Computed values

Formula; Space group; Functional; CV at 50 K [J/(mol K)]; CV at 100 K [J/(mol K)]; CV at 200 K [J/(mol K)]; CV at 298 K [J/(mol K)]; CV at 600 K [J/(mol K)]; CV at 1000 K [J/(mol K)]
Ni2MnPtO8; P2/m; r2SCAN+U; 19; 72; 167; 221; 275; 290
orthorhombic TaInO₄; No. 30; r²SCAN; 17.4; 47.4; 90.0; 113.4; 138.0; 145.2
Sr2TaN3; C2/c; r²SCAN; 31.8; 68.4; 104.4; 121.8; 140.4; 145.8
rhombohedral NiBa₃O₄; No. 148; r2SCAN+U; 57.6; 114.4; 160.8; 178.4; 193.6; 197.6